Computed values

* ordered Ba₁.₅Sr₃.₅In₂ (space group C2/m): r2SCAN meta-GGA distance to the convex hull 56 meV atom⁻¹, cohesive energy Ec 2.36 eV/atom, N(EF) 0.67 per eV per atom, band-structure Sommerfeld coefficient γ_band 10.99 mJ/(mol K²), crystallographic density Dx 3.98 g/cm^3
* WPd₆Ag intermetallic (space group P4/mmm): r2SCAN meta-GGA distance to the convex hull 9 meV atom⁻¹, cohesive energy Ec 4.52 eV/atom, N(EF) 0.33 per eV per atom, band-structure Sommerfeld coefficient γ_band 6.16 mJ/(mol K²), crystallographic density Dx 12.75 g/cm^3, energy of formation including the spin-orbit interaction -0.085 eV/atom
* chromium nickel antimonide (Cr₂Ni₉Sb) (space group P4/mmm): r2SCAN meta-GGA distance to the convex hull 33 meV atom⁻¹, cohesive energy Ec 4.29 eV/atom, N(EF) 0.84 per eV per atom, band-structure Sommerfeld coefficient γ_band 23.8 mJ/(mol K²), crystallographic density Dx 9.06 g/cm^3, energy of formation including the spin-orbit interaction -0.009 eV/atom
* AgGeSiP₃ (space group Cm): r2SCAN meta-GGA distance to the convex hull 22 meV atom⁻¹, cohesive energy Ec 3.68 eV/atom, N(EF) 0.04 per eV per atom, band-structure Sommerfeld coefficient γ_band 0.54 mJ/(mol K²), crystallographic density Dx 4.15 g/cm^3
* ScZr intermetallic (space group Cmcm): r2SCAN meta-GGA distance to the convex hull 9 meV atom⁻¹, cohesive energy Ec 4.86 eV/atom, N(EF) 0.91 per eV per atom, band-structure Sommerfeld coefficient γ_band 4.30 mJ/(mol K²), crystallographic density Dx 4.75 g/cm^3
* gallium rhodium oxide (GaRh₃O₆) (space group P2/m): r2SCAN meta-GGA distance to the convex hull 87 meV atom⁻¹, cohesive energy Ec 4.73 eV/atom, N(EF) 0.20 per eV per atom, band-structure Sommerfeld coefficient γ_band 4.6 mJ/(mol K²), crystallographic density Dx 7.30 g/cm^3
* TiPd₃In intermetallic (space group C2/c): r2SCAN meta-GGA distance to the convex hull 13 meV atom⁻¹, cohesive energy Ec 4.49 eV/atom, N(EF) 0.54 per eV per atom, band-structure Sommerfeld coefficient γ_band 6.40 mJ/(mol K²), crystallographic density Dx 10.05 g/cm^3
* Pd₄Pt₃Zn₂ intermetallic (space group C2/m): r2SCAN meta-GGA distance to the convex hull 23 meV atom⁻¹, cohesive energy Ec 4.36 eV/atom, N(EF) 0.86 per eV per atom, band-structure Sommerfeld coefficient γ_band 18.27 mJ/(mol K²), crystallographic density Dx 14.37 g/cm^3, energy of formation including the spin-orbit interaction -0.311 eV/atom